| crystal | space group | functional | result |
|---|---|---|---|
| calcium metaniobate (CaNb₂O₆) | Pc, monoclinic | r2SCAN+U | volume of the conventional unit cell (Z = 2) 236.2 Å³ |
| Zr6IrCo | I4/mmm | MACE-MPA-0 (machine-learned potential) | volume of the conventional unit cell (16 atoms) 322.4 Å³ |
| IrCu5 | R32 | r2SCAN+SOC | volume of the conventional unit cell (hexagonal axes, 18 atoms) 217.5 Å³ |
| Co₃NiAl₄ | Im3̄m, cubic | PET-OMat-S (machine-learned potential) | volume of the conventional unit cell 187.6 Å³; number of formula units Z 2 |
| Ti₃Be₂B₄C₂ | P3̄m1, trigonal | r2SCAN | volume of the conventional unit cell 92.07 Å³; number of atoms in the cell 11 |
| Pb31VSe32 | I4/mmm | r2SCAN+rVV10 | volume of the conventional unit cell (128 atoms) 3666 Å³ |
| In₂Au₂O₃Te₃ | C2, monoclinic | PBE | volume of the conventional unit cell 459.2 Å³; number of formula units Z 2 |
| Hf₃SnC₂ MAX phase | - | r2SCAN | volume of the conventional unit cell 188.6 Å³; number of atoms in the cell 12; volume per atom 15.72 Å³ |